rhombohedral Ni3SeO5 in No. 146 was studied in PBEsol+DMFT, where its largest lasting moment of a d shell in the paramagnet equals 1.846 μB and its largest instantaneous moment of a d shell equals 1.896 μB.

NbPtS3Se in P3m1 was studied in r2SCAN+rVV10+SOC, where its density of states within about 0.2 eV of the Fermi level equals 0.381 states/eV per atom.